DFT results

Task: estimate the r²SCAN result for tetragonal AlNb₂Sb₃ [P4̄m2].
Answer: niobium 4d density of states at the Fermi energy per eV per niobium atom 0.43, aluminum 3p density of states at the Fermi energy per eV per aluminum atom 0.038, antimony 5s density of states at the Fermi energy per eV per antimony atom 0.006 and antimony 5p density of states at the Fermi energy per eV per antimony atom 0.067